| Crystal | Symmetry | Case | Theory | Remark | Result |
|---|---|---|---|---|---|
| Bi$_{2}$CuIrO$_{8}$ | Cmmm | - | r2SCAN+U | - | Cu-projected spin moment magnitude from a calculation with spin-orbit coupling 0.66 μ_B; Ir-projected spin moment magnitude from a calculation with spin-orbit coupling 0.51 μ_B; net spin moment μ$_{S}$ from a spin-orbit calculation 1.99 μB per formula unit |
| BNi$_{7}$ | Cmcm | - | r²SCAN | - | enthalpy of formation -0.06 eV atom⁻¹ |
| CaF$_{5}$In | C2/c | Mg atom occupying an In lattice site | r2SCAN with HSE06 band edges | further charges may be stable | PL FWHM (300 K, electron capture, initial charge 0) 0.97 eV |
| BrCl$_{3}$HgK$_{2}$ | R-3m | - | r2SCAN+rVV10 | - | energy spacing of the two uppermost valence bands 0.00 eV |
| GaC$_{5}$NH$_{5}$I$_{3}$ | P-1 | Zn atom occupying a Ga lattice site | the study of a defect (r2SCAN+rVV10, along one configuration coordinate) | - | Huang-Rhys factor of the defect 40.2; room-temperature linewidth of the acceptor emission band 0.50 eV |
| Al$_{3}$Hf$_{3}$Si$_{2}$Zn | P-62m | - | LDA | - | mean density of states in a window of roughly ±0.2 eV centred on E$_{F}$ 0.505 states/eV per atom |
| B$_{5}$Ba$_{2}$Ru$_{3}$ | C2 | - | r²SCAN | - | R(450 nm) 42 %; R(550 nm) 44 %; R(633 nm) 42 %; R(650 nm) 41 % |
| K$_{2}$WO$_{4}$ (dipotassium tungstate) | C2/m | - | r²SCAN | - | Fröhlich coupling constant for electrons 4.46; large-polaron binding energy E$_{p}$ (electrons) 137.4 meV; m$_{p}$* (large electron polaron) 1.857 mₑ; Fröhlich hole–LO-phonon coupling constant α 10.63; high-frequency dielectric constant ε$_{∞}$ used in the polaron model 2.53; ε$_{static}$ (polaron model input) 7.0 |